Formula, Symmetry, Method, Result
Y3Lu3Ta2O14, C2, DFT (r2SCAN), unit cell volume (44 atoms) 575.3 Å³
trigonal ZrSi₃O₈, "P3m1, No. 156", DFT (r2SCAN), volume of the unit cell 237.5 Å³; number of atoms in the cell 12